r²SCAN run on AgGa8 (I4/mmm) finished: ρ × λ (worst axis) = 8.73 ×10⁻¹⁶ Ω m²
DFT-LDA run on aluminum(II) oxide (AlO) (P41212) finished: directional harmonic mean hole mass ⟨1/m_h*⟩⁻¹ = 2.003 m_0
EAM (force field) run on W5Fe (P4/mmm) finished: elastic stiffness coefficient c44 = 140.1 GPa, Poisson's ratio ν_H in the Hill approximation = 0.283, polycrystalline longitudinal sound velocity = 5.049 km/s, aggregate shear-wave velocity V_S = 2.777 km/s, elastic Debye temperature θ_D = 372.1 K
r²SCAN run on Nb2Pd3Se8 (Pbam), for T = 600 K finished: median mean free path Λ of thermal energy carriers = 38 nm, median group speed of heat-conducting phonon modes = 1.9 km/s, median phonon scattering time for heat-carrying modes = 17 ps